First-principles data

According to r2SCAN+U, Pb2MnReO6 [I4mm] has an electric field gradient Vzz at Pb of -15.8 ×10²¹ V/m², a lead electric field gradient (EFG) asymmetry parameter of 0.52, an electric field gradient Vzz at Mn of -0.125 ×10²¹ V/m², a manganese electric field gradient (EFG) asymmetry parameter of 0.00, a Mn quadrupolar coupling magnitude of 1.00 MHz and a highest pure quadrupole resonance frequency of manganese of 0.300 MHz.
According to r2SCAN, SrIrAl2 [R3m] has an electric field gradient Vzz at Sr of -10.6 ×10²¹ V/m², a strontium electric field gradient (EFG) asymmetry parameter of 0.00, a Sr quadrupolar coupling magnitude of 78.2 MHz and a highest pure quadrupole resonance frequency of strontium of 13.0 MHz.